First-principles data

r2SCAN predicts that ZrNi4As2 [P42/mnm, tetragonal] has a volume of 13.2 Å³/atom.

PBEsol predicts that ScHf2N3 [P-3m1] has a volume of 11.3 Å³/atom.